Compound  Symmetry  Case  Method  Remark  Result
Y2MnZnC(001) surface  P4/mmm  top layer half a layer of MnZn, then Y2C  r²SCAN  -  electron work function 3.71 eV
Ni6S5  Cmc21  -  r²SCAN  -  average QTAIM atomic volume of Ni 10.7 Å3; average QTAIM atomic volume of S 18.2 Å3
K4GeO3(NH2)2  P21/c  -  r²SCAN  -  electron effective mass at 5° from the normal to the ab plane 0.45 mₑ; effective mass of electrons along the crystallographic b axis 0.49 mₑ; electron effective mass at 5° from the a axis 0.53 mₑ
V4AgGaC2  P-6m2  -  r²SCAN  -  real part ε1 of the complex permittivity for 633 nm light 0.80; imaginary relative permittivity (2nk) at 633 nm 24
LiSrYS3  C2/m  -  r²SCAN  -  effective mass of electrons along the crystallographic b axis 0.31 mₑ; me*[001] 0.40 mₑ; electron effective mass m* parallel to the reciprocal axis a* 0.99 mₑ
CaPd5B2  Immm  -  r²SCAN  -  Drude plasma frequency 4.27 eV; Fermi velocity vF (rms) 7.32 ×10⁵ m/s; bulk resistivity × electron mean free path 20.3 ×10⁻¹⁶ Ω m²; minimum plasma energy ħω_p 3.54 eV; ωp,max 5.14 eV; product of resistivity and electron mean free path along the most favourable axis 15.2 ×10⁻¹⁶ Ω m²
SrAl2Sb2  R-3m  -  PET-OMat-S (machine-learned potential)  -  lowest q = 0 optical phonon frequency ν_opt (minus sign if imaginary) 65.59 1/cm
AlSiS  R-3m  -  rev-vdW-DF2  -  atomic volume 21.5 Å3/atom
ordered Ag2Te0.75Se0.25  P1  -  r²SCAN  -  computed minimum direct band gap with spin-orbit coupling 0.39 eV
La2HfSe5  Pnma  -  r²SCAN  -  magnitude of e²qQ/h at the Hf site 1034 MHz; highest zero-field quadrupole resonance frequency of the Hf nuclei 208 MHz
monoclinic aluminum niobate  -  F_O, Wyck. 4i, x/a = 0.37, y/b = 0, z/c = 0.81  r²SCAN with HSE06 band edges  further charges may be stable  (1+/0) CTL above the VBM 3.61 eV
ordered Mg0.5Cd0.5S  R3m  P = 1.5 GPa  WC  -  computed bandgap energy 1.82 eV
La2IrAu3Al4  P-4m2  -  r²SCAN  -  C11 171 GPa; C12 66.7 GPa; C13 90.8 GPa; C33 153 GPa; C44 52.1 GPa; C66 17.1 GPa
Zn2GeTe4  I-42m  temperature: 600 K  r²SCAN+rVV10  -  a-axis phonon thermal conductivity κph 1.9 W/m-K; κL along b 1.9 W/m-K; LTC along the c-axis 2.6 W/m-K
Ag3In2GaO6  C2/m  -  SevenNet-l3i5 (machine-learned potential)  -  lowest q = 0 optical phonon frequency ν_opt (minus sign if imaginary) 54.22 1/cm
ordered Mg0.5Zn0.5PdAl  P-3m1  -  r²SCAN  -  magnitude of e²qQ/h at the Pd site 2.87 MHz; highest zero-field quadrupole resonance frequency of the Pd nuclei 0.862 MHz; Vzz(Zn) -0.51 ×10²¹ V/m²; (Vxx − Vyy)/Vzz at the Zn site 0.00; magnitude of e²qQ/h at the Zn site 1.50 MHz; highest zero-field quadrupole resonance frequency of the Zn nuclei 0.451 MHz
NaTlCl2  R-3m  -  r²SCAN+SOC  -  spin splitting of the valence band 0.00 meV; VB spin-splitting coefficient α 0.00 eV Å; conduction-band spin splitting Δc 0.00 meV; conduction band spin splitting parameter αc 0.00 eV Å
Ba7Ir6O19  C2/m  -  r²SCAN  -  C44 43.0 GPa; C55 46.9 GPa; C66 37.5 GPa; C15 -23.2 GPa; C25 -0.5 GPa; C35 -11.3 GPa
GeZr2S3Se3  P3m1  +1.5% equibiaxial strain in (10-10), other strain components zero  r²SCAN+rVV10  without LO-TO splitting  highest-frequency Γ mode without LO–TO splitting 337 1/cm
EuGa2  P6/mmm  -  r²SCAN  -  nearest-neighbour spacing d(Ga–Ga) 2.47 angstrom; distance between the nearest europium and gallium atoms 3.34 angstrom
Ca(OH)2 (calcium hydroxide)  C2/c  -  r²SCAN  -  root-mean-square displacement of hydrogen atoms along a at 298 K 0.172 angstrom; square root of the b-axis mean-square displacement of H at 298 K 0.184 angstrom; rms displacement of H along c at 298 K 0.206 angstrom
YMg11Ag  C2/m  -  r²SCAN  -  C46 0.3 GPa
NiAg3Cu4  Pmm2  -  GGA-PBEsol  -  unit-cell edge length a 3.728 angstrom; cell parameter along the b axis 3.779 angstrom; c-axis lattice parameter 7.518 angstrom; calculated density 9.979 g/cm^3; mean NN distance 2.595 angstrom
cuprite (cuprous oxide)  -  Va_O-N_O pair  HSE  -  Eb for EF at the VBM (positive means attraction) -0.01 eV; Eb for EF at midgap (positive means attraction) 0.12 eV; Eb for EF at the CBM (positive means attraction) 0.12 eV; Eb for neutral defects (positive means attraction) 0.03 eV